First-principles data

We ran DFT (r2SCAN) on YFe₂As₂ (space group I4/mmm) and found that its normalized first moment of the occupied As 4p projected density of states about EF is -4.02 eV.
When La₄As₂P (space group Cmcm) is calculated with r2SCAN+rVV10, the normalized first moment of the occupied As 4p projected density of states about EF is -2.60 eV, the n(P 3p) per atom summed over filled states is 3.9 and the normalized first moment of the occupied P 3p projected density of states about EF is -2.69 eV.
We ran r2SCAN+rVV10 on Y₈As₃PTe₄ (space group R-3m) and found that its normalized first moment of the occupied P 3p projected density of states about EF is -3.44 eV, its n(Te 5s) per atom summed over filled states is 1.6, its normalized first moment of the occupied Te 5s projected density of states about EF is -12.45 eV, its n(Te 5p) per atom summed over filled states is 4.6 and its normalized first moment of the occupied Te 5p projected density of states about EF is -4.07 eV.
When Hf₄GaC₂P (space group P-6m2) is calculated with DFT (r2SCAN), the normalized first moment of the occupied C 2p projected density of states about EF is -3.38 eV, the n(P 3p) per atom summed over filled states is 3.8 and the normalized first moment of the occupied P 3p projected density of states about EF is -3.24 eV.
When La₆BiAs₃Te₂ (space group C2/m) is calculated with r2SCAN+rVV10, the normalized first moment of the occupied Bi 6p projected density of states about EF is -1.99 eV, the n(As 4s) per atom summed over filled states is 1.5, the normalized first moment of the occupied As 4s projected density of states about EF is -10.51 eV, the n(As 4p) per atom summed over filled states is 3.8, the normalized first moment of the occupied As 4p projected density of states about EF is -2.56 eV and the n(Te 5s) per atom summed over filled states is 1.6.
We ran r2SCAN+rVV10 on AgSn₄Se₅ (space group I4/m) and found that its normalized first moment of the occupied Se 4p projected density of states about EF is -3.27 eV.
We ran DFT (r2SCAN) on In₂AsSe (space group R-3m) and found that its normalized first moment of the occupied As 4p projected density of states about EF is -3.13 eV, its n(Se 4p) per atom summed over filled states is 4.5 and its normalized first moment of the occupied Se 4p projected density of states about EF is -3.59 eV.
When La₆SnGe₂Te₃ (space group C2/m) is calculated with r2SCAN+rVV10, the normalized first moment of the occupied Sn 5p projected density of states about EF is -0.79 eV, the n(Ge 4s) per atom summed over filled states is 1.4, the normalized first moment of the occupied Ge 4s projected density of states about EF is -7.13 eV, the n(Ge 4p) per atom summed over filled states is 3.1, the normalized first moment of the occupied Ge 4p projected density of states about EF is -0.84 eV and the n(Te 5s) per atom summed over filled states is 1.6.